Computed values

G0W0 from HSE06 run on Ta2K3AsS11 (Cc), r²SCAN-relaxed geometry finished: theoretical electronic band gap = 3.6 eV; vs lab value: optical gap 2.21 eV (powder, electronic absorption spectroscopy)
r2SCAN+rVV10 with HSE06 band edges run on CdCN2(01-12)/BP(110) heterojunction finished: valence band offset Ev(CdCN2) − Ev(BP) = -1.19 eV, conduction band offset Ec(CdCN2) − Ec(BP) = 0.460 eV
HSE06+BSE run on GeZr2O6 (Cm) finished: lowest direct exciton binding energy = 0.568 eV, BSE refractive index at 589 nm = 2.113
r2SCAN with hybrid band edges run on a-Zr0.7B0.3O1.35N0.34 on top of 4H-SiC (remark: a learned potential made the glass; this method failed a lab check: barrier for electrons) finished: conduction band offset (CBO, Zr0.7B0.3O1.35N0.34 relative to 4H-SiC) = 0.217 eV
r2SCAN+rVV10 run on amorphous Si–B–N–H (15 at.% Si, 17 at.% B, 38 at.% N and 30 at.% H, mass density 2.367 g cm⁻³) (remark: a learned potential made the glass) finished: minimum thermal conductivity at 300 K (Cahill-Pohl model) = 1.7 W/m-K, κ_min (Cahill-Pohl, high-T limit) = 2.6 W/m-K, longitudinal speed of sound = 8.97 km/s, transverse sound velocity = 5.01 km/s
r2SCAN run on wurtzite-kesterite copper zinc silicon sulfide finished: slope of the CB edge energy vs. temperature at T = 300 K in a fixed cell = -0.29 meV/K, zero-point renormalization of the conduction band minimum at fixed lattice parameters = -67 meV, conduction band edge shift at 300 K (fixed lattice) = -121 meV
r2SCAN run on AlGa2Ta (I4/mmm) finished: 5d orbital population per Ta atom (occupied states) = 4.5, occupied Ta 5d band center relative to the Fermi level = -2.78 eV, 4s orbital population per Ga atom (occupied states) = 0.9, occupied Ga 4s band center relative to the Fermi level = -7.66 eV, 4p orbital population per Ga atom (occupied states) = 2.2, occupied Ga 4p band center relative to the Fermi level = -4.61 eV
LDA run on B2 AlPd, Ni atom occupying a Pd lattice site (NiPd), site fraction 1/16 finished: electronic DOS in a window of about ±0.4 eV centered on the Fermi energy = 0.338 states/eV per atom